DFT results

MnSi₂B₂O₈ in P3̄c1, double counting: following, bands: pbesol, kelvin: 600
functional: PBEsol+DMFT at 600 K, paramagnetic
calculated energy gap of the paramagnetic state from dynamical mean-field theory: 6.8 eV
largest long-time local moment (z component, paramagnetic DMFT): 4.90 μ_B
maximum root-mean-square z component of the instantaneous local moment in DMFT: 4.91 μ_B

YMo3(BO3)4 in R32, double counting: following, bands: r2scan, kelvin: 600
functional: r²SCAN+DMFT at 600 K, paramagnetic
calculated energy gap of the paramagnetic state from dynamical mean-field theory: 2.5 eV
largest long-time local moment (z component, paramagnetic DMFT): 2.83 μ_B
maximum root-mean-square z component of the instantaneous local moment in DMFT: 2.98 μ_B